Calculated properties

| compound | symmetry | case | theory | remark | result |
|---|---|---|---|---|---|
| MoNi₅Al₄ | P4/mmm | (001) plane strained biaxially by +1% | MS2 | - | average DOS within approximately ±0.2 eV of the Fermi level 0.628 states/eV per atom |
| Mg6MnVO8 | P4/mmm | - | r2SCAN+U | without LO-TO splitting | highest optical phonon frequency at Γ 631 cm⁻¹ |
| Li2BaSi | Pmmn | electrons | HSE06 + spin-orbit coupling | - | Seebeck coefficient S at T = 300 K and doping concentration 1e+18 cm⁻³ 21 uV/K; Seebeck coefficient S at T = 300 K and doping concentration 1e+19 cm⁻³ 16 uV/K; Seebeck coefficient S at T = 300 K and doping concentration 1e+20 cm⁻³ -39 uV/K; Seebeck coefficient S at T = 300 K and doping concentration 1e+21 cm⁻³ -18 uV/K |
| Pm-3m Ti₃AlN(110)/P4₂/mnm SnO₂(100) Schottky contact | - | - | r2SCAN+rVV10 with HSE06 band edges | this method failed a lab check: a barrier's change between two metals on one substrate | n-type barrier height -0.557 eV; p-type barrier height 3.41 eV |